Simulation summary

MoTaN (P3m1, no. 156), on the lattice of HfMoN | GGA-PBEsol | electronic density of states near the Fermi level (within about 0.2 eV): 0.666 states/eV per atom | average Fermi velocity: 5.115 10⁵ m/s | isotropically averaged Drude plasma energy: 6.135 eV | Drude ħω_p (ab-plane component): 5.938 eV | c-axis Drude plasma frequency: 6.513 eV | ρ × λ (directional average): 7.413 10⁻¹⁶ Ω m²